Calculated properties

We ran B3LYP on BeS4Zn3 (I-42m) and found that its low-frequency dielectric constant is 8.6.
When BeTe4Zn3 (P-43m) (biaxial ε_∥ = +1.5%, (111) plane) is calculated with DFT-r2SCAN, the low-frequency dielectric constant is 10.3.
We ran DFT-PBEsol on F2HLi (R-3m) and found that its low-frequency dielectric constant is 7.3.
We ran DFT-r2SCAN on F6Tl2Zr (P-3m1) and found that its low-frequency dielectric constant is 27.7.
We ran r²SCAN+U and HSE06 on CoFeNiO4 (Imma) and found that its low-frequency dielectric constant is 9.9.
We ran DFT-PBEsol on Cl6GeK2Sr (R3) and found that its low-frequency dielectric constant is 10.8.
When BaIrO5Zn (C2/c) is calculated with r²SCAN and HSE06, the low-frequency dielectric constant is 22.5.
We ran DFT-PBEsol on AtBa2CsO6 (R-3) and found that its low-frequency dielectric constant is 12.2.